Simulation summary

crystal & space group & system & method & remark & result \\
\hline
KNbSi2O7 & P4bm & - & r2SCAN meta-GGA & - & electron Fröhlich parameter αe 4.43; polaron binding energy E_pol (electron) 337 meV; average energy of the polar longitudinal-optic modes 71 meV \\
strontium sulfide (100)/hexagonal cadmium selenide (10-10) interface & - & - & r2SCAN+rVV10 with HSE06 band edges & - & VBO (film relative to the substrate) -0.776 eV; CBO (film relative to the substrate) 1.18 eV \\
D022 vanadium trialuminide & - & +1% biaxial strain in the (110) plane & HISS & - & lowest ω_opt(Γ) (< 0 if imaginary) 228.3 cm-1 \\
Li2AuSn2 & I41/amd & - & r2SCAN meta-GGA & - & CIELAB lightness 65; a* value 4; b* (CIELAB color) -10; C*ab 11 \\
Tl2CdSnTe4 & I-42m & - & r2SCAN+rVV10 and r2SCAN & signs depend on the cell's orientation & piezoelectric stress constant (e14) 0.17 C m⁻²; piezoelectric stress constant (e36) 0.22 C m⁻² \\
Li3SmTb2Te6 & C2/m & - & HSE06 hybrid DFT & 4f levels left out & calculated direct gap Eg^dir 2.15 eV; bandgap calculated with spin–orbit coupling (SOC) 1.17 eV; calculated minimum vertical band gap in the presence of SOC 2.03 eV \\
CdGaSbSe & R3m & Cd vacancy (VCd) & HSE06 hybrid DFT & further charges may be stable & E(2-/-) - E_VBM 0.36 eV; E_CBM - E(2-/-) 0.60 eV \\
Zr4MnCu & P4/mcc & - & r2SCAN meta-GGA & - & Mn NQCC (absolute value) 9.73 MHz; max. NQR freq. (Mn) 2.92 MHz; copper electric field gradient (Vzz) 1.49 ×10²¹ V/m²; electric field gradient asymmetry η at the copper nucleus 0.00; Cu NQCC (absolute value) 7.92 MHz; max. NQR freq. (Cu) 3.96 MHz \\
La3Zn2Al & P-3m1 & - & r2SCAN meta-GGA & - & enthalpy of formation -0.34 eV/atom \\
CaNi2Fe(PO4)3 & Imma & - & r2SCAN+U & - & elastic constant C11 233 GPa; elastic constant C12 72.3 GPa; elastic constant C13 76.9 GPa; elastic constant C22 233 GPa; elastic constant C23 63.7 GPa; elastic constant C33 206 GPa \\
Y5AuIn4 & P4/mmm & - & r2SCAN meta-GGA & - & magnetic polarization J 0.004 T; electron spin polarisation at εF 3 % \\
Y2PN2 & I4/mmm & on the lattice of U2PN2 & DFT (PBEsol) & - & average distance from each atom to its closest neighbor 2.361 Å; mean distance between the yttrium site and the 4 closest atoms 2.189 Å \\
CoC2O4·2H2O (0 0 1) surface & C2/c & top layer 2 O, then CH2, pattern: 1 of 2 that end so, from the bulk band edges & r2SCAN+U+rVV10 & - & surface ionization potential 7.73 eV \\
Ba2ZnSb2(110)/manganese telluride (0001) interface & - & - & r2SCAN+rVV10 with HSE06 band edges & - & VBO (film relative to the substrate) 0.801 eV; CBO (film relative to the substrate) 0.351 eV \\
LiTh2Ir4Si3 & P-4m2 & - & r2SCAN meta-GGA & - & Th 6d projected DOS at the Fermi level (states/eV per Th atom) 0.79; Th 5f projected DOS at the Fermi level (states/eV per Th atom) 0.28; Ir 5d projected DOS at the Fermi level (states/eV per Ir atom) 0.34; Si 3p projected DOS at the Fermi level (states/eV per Si atom) 0.37 \\
PrOs4B4 (1 0 0) surface & P42/n & top layer half a layer of Pr, then Os & r2SCAN meta-GGA & - & Pr surface-atom displacement along the outward normal, referenced to the slab center -0.23 Å \\
Ru3Rh3Pt & P63/m & - & r2SCAN meta-GGA & - & Ru 4d projected DOS at the Fermi level (states/eV per Ru atom) 1.29; Rh 4d projected DOS at the Fermi level (states/eV per Rh atom) 1.19; Pt 5d projected DOS at the Fermi level (states/eV per Pt atom) 0.78 \\
amorphous Zn53Sn47 oxide & - & - & r2SCAN+rVV10 & a learned potential made the glass; this method failed its lab check; its conductivities tend to be low & AF thermal conductivity at 100 K 0.453 W/m-K; AF thermal conductivity at 150 K 0.600 W/m-K; AF thermal conductivity at 200 K 0.701 W/m-K; AF thermal conductivity at 250 K 0.770 W/m-K; AF thermal conductivity at 400 K 0.878 W/m-K; AF thermal conductivity at 500 K 0.910 W/m-K \\
Co2Rh3Pt3 & Pmmm & - & r2SCAN meta-GGA & - & magnitude of the spin contribution to the cobalt magnetic moment in the presence of SOC 2.27 μB; magnitude of the spin contribution to the rhodium magnetic moment in the presence of SOC 0.58 μB; magnitude of the spin contribution to the platinum magnetic moment in the presence of SOC 0.20 μB; net spin magnetisation including spin-orbit coupling 6.56 μB per formula unit \\
AgCu2AsS4 & I-42m & - & r2SCAN meta-GGA & - & electron Fröhlich parameter αe 0.089; polaron binding energy E_pol (electron) 2.7 meV; electron polaron mass 0.12 m_0; dimensionless Fröhlich hole–phonon coupling constant 0.164; hole-polaron binding energy Eb 5.0 meV; average energy of the polar longitudinal-optic modes 31 meV \\
Ca2Ir2Cu & Immm & - & r2SCAN meta-GGA & - & wavelength of the dip in reflectivity 580 nm; dip reflectivity R_dip 41 % \\
Ba3PdAu & C2/m & - & r2SCAN meta-GGA & - & unscreened Drude plasma frequency ħω_p 2.54 eV; minimum principal-axis bare plasma energy ħω_p,min 2.43 eV; lowest plasmon frequency 8.68 eV; fraction of incident sunlight absorbed by an opaque specimen 50 %; light transmittance τv of a 10 nm layer 48 %; width of the hyperbolic region 0.00 eV \\
CuTiSn2S5 & Cmc21 & - & r2SCAN+rVV10 & - & Ti NQCC (absolute value) 11.0 MHz; max. NQR freq. (Ti) 2.19 MHz \\
ScNbW4 & F-43m & - & DFT (PBEsol) & - & resistivity ρ at 300 K 11.3 uOhm cm \\